Calculated properties

BiMn2GaS6 (P21/m) | r2SCAN | enthalpy of formation -0.7 eV/atom
Nb7Ru6B8 (P6/m), (21-30) surface, ending in Nb (out of Nb3B2) over Ru, half a plane of Nb4B4, B, Ru, Ru, Nb2B2 (out of Nb3B2) and Ru | r2SCAN | shift of the outer Nb atoms toward the vacuum, relative to the slab midplane -0.30 angstrom
Magnéli phase tetravanadium heptoxide | r2SCAN+U | shear modulus μ 92 GPa | tensile modulus 243 GPa
Lu4Co2Sn5 (C2/m) | PBEsol | lowest Γ-point phonon frequency excluding acoustic modes (imaginary reported as negative) 50.86 cm^-1
La2AgAu4Ga3 (P-4m2) | r2SCAN | incompressibility 97 GPa
MgCo2B2 (I4/mmm) | LDA | V/N 9 A^3/atom
La8Al2Ge (C2/m) | r2SCAN | optical absorption per unit volume of a small spherical particle in water between 400 and 700 nm 15 μm²/μm³ | optical absorption per unit volume of a small spherical particle in water between 700 and 1350 nm 4.2 μm²/μm³
In3GaAs3Sb (Pm) | r2SCAN | lowest Γ-point phonon frequency excluding acoustic modes (imaginary reported as negative) 36.12 cm^-1
Mg2VN3 (Cmc21), Mg vacancy | r2SCAN with HSE06 band edges | no. of unpaired electrons for defect charge +3 1 | no. of unpaired electrons for defect charge -1 1 | no. of unpaired electrons for defect charge -2 0.00
YZrF6 (Fm-3m), uniaxial strain ε = +1.5% along [110] | vdW-DF-cx | lowest Γ-point phonon frequency excluding acoustic modes (imaginary reported as negative) -56.11 cm^-1
K24Bi7AuCl48 (P-1) | HSEsol | enthalpy of formation -1.7 eV/atom
AgAuCl4 (C2/c), F on Cl's site, site 8f at 0.12 0.02 0.41 | r2SCAN+rVV10 with HSE06 band edges | PL band width W(300 K) for electron capture by the +1 state 0.32 eV
α-manganese selenide | r2SCAN | maximum magnetic moment on an individual atom 4.37 μB | saturation magnetic polarisation J_s 0.00 T | E(lowest non-FM order) − E(FM) -94 meV per magnetic atom
AuSbO3 (C2/m) | HSE06 + spin-orbit coupling | lowest principal conductivity over scattering time at room temperature without doping 0.00021 ×10¹⁸ per Ω m s | lowest principal conductivity over scattering time at 600 K without doping 0.042 ×10¹⁸ per Ω m s | lowest principal conductivity over scattering time at 900 K without doping 0.31 ×10¹⁸ per Ω m s
Sr6YAl(BO3)6 (R-3), N substitutional on O (N_O), 18f (0.03, 0.87, 0.15), growth conditions giving the lowest defect formation energy | r2SCAN with HSE06 band edges | E_form at the VBM (q = +1) 1.54 eV | E_form at the VBM (q = 0) 2.42 eV | E_form at the VBM (q = -1) 5.32 eV
Cs3MnBr5 (I4/mcm) | r2SCAN+U+rVV10 | density-of-states mass of conduction electrons 1.5 mₑ | N_C (300 K) 4.6e+19 per cm³ | separation between the lowest conduction band and the next one of the same spin 0.03 eV | energy offset to the CBM of the other spin channel 0.04 eV | m_h 4.8 mₑ | m_h* (DOS) 4.6 mₑ
wurtzite-derived beryllium silicon nitride, vacant N site (Va_N), position 4a, x/a = 0.08, y/b = 0.62, z/c = 0.37 | DD-RSH-CAM | transition level ε(2-/-) measured from the VBM 6.37 eV | transition level ε(2-/-) measured down from the CBM 1.14 eV | transition level ε(3-/2-) measured from the VBM 6.95 eV | transition level ε(3-/2-) measured down from the CBM 0.55 eV
Mg3Cd5Te8 (Pm), neutral vacant Mg site (Va_Mg) (site 3 of 3), 32-atom supercell | DSH | calculated maximum gap around the Fermi energy 1.224 eV | calculated energy separation between the highest filled and lowest empty states 0.658 eV | total magnetization of the cell 2 μB | max. atomic spin moment m_s 0.400 μB
tripod kagome Gd3Mg2Sb3O14 | r2SCAN | enthalpy of formation -2.7 eV/atom
Ga2BP3 (Imm2) | HSE06 | electron effective mass m* 0.33 mₑ
K2Mg5Sn3 (I4/mmm) | r2SCAN (remark: metallic, and in good metals electrons carry most of the heat) | B/G 2.18 | longitudinal speed of sound 3.54 km s⁻¹ | sound velocity v_T (shear mode) 1.89 km s⁻¹ | average acoustic velocity 2.11 km s⁻¹ | Debye temperature T_D 205 K | minimum lattice thermal conductivity 0.43 W m⁻¹ K⁻¹
NaNbO3 (sodium niobate) (P63/mmc) | r2SCAN | enthalpy of formation -2.2 eV/atom [observed: NaNbO3 (orthorhombic, Pbcm): formation enthalpy = -1287 kJ/mol, or -2.668 eV/atom (298 K)]
HfZr6N7 (R-3m), at p = 3 GPa | PBEsol | density of states within about 0.4 eV of the Fermi energy 0.321 states/eV per atom
Au2In3Al (P-4m2) | r2SCAN | ρλ along the worst axis 12.5 ×10⁻¹⁶ Ω m²
MgP4 (magnesium tetraphosphide) (P21/c), O substitutional on P (O_P), Wyckoff position 4e (0.25, 0.21, 0.75), at the chemical potential limit most favorable to the defect | r2SCAN with HSE06 band edges | E_form at the VBM (q = +1) 1.99 eV | E_form at the VBM (q = -1) 3.22 eV
VFeAlC (P-3m1) | r2SCAN | unscreened plasma frequency 3.07 eV | root mean square (RMS) electron velocity on the Fermi surface 2.79 ×10⁵ m/s | ρ·λ 15.9 ×10⁻¹⁶ Ω m² | lowest free-carrier plasma energy 0.52 eV | max. plasma freq. 3.74 eV | best-axis ρλ 10.7 ×10⁻¹⁶ Ω m²
Ni2CrSe6 (C2/m) | r2SCAN+rVV10 | calculated electronic band gap 0.0 eV
Hf6NiIr5 (Immm) | r2SCAN | optical absorption per unit volume of a small spherical particle in water between 400 and 700 nm 17 μm²/μm³ | optical absorption per unit volume of a small spherical particle in water between 700 and 1350 nm 6.1 μm²/μm³
spinel mercury chromium sulfide | PBE | a-axis lattice constant 10.336 angstrom [observed: a = 10.235 Å (spinel)]
SrIn6Sn2 (P-3m1) | r2SCAN | EFG tensor eigenvalue V_zz for Sr -2.03 ×10²¹ V/m² | η of the EFG at Sr 0.00 | magnitude of e²qQ/h at the Sr site 15.0 MHz | Sr NQR frequency ν_NQR (highest line) 2.50 MHz | EFG tensor eigenvalue V_zz for Sn -5.26 ×10²¹ V/m² | η of the EFG at Sn 0.00
Sc3PdO, (100) thin film, about 9 Å thick, orientation given in the ordered crystal's axes, with lutetium in place of the outermost scandium | r2SCAN | calculated electronic band gap 0.0 eV
TeO2/GaSe van der Waals heterostructure | r2SCAN+rVV10 | binding energy E_b 13.4 meV/Å² | interlayer distance 3.20 angstrom | interface dipole barrier -0.0261 eV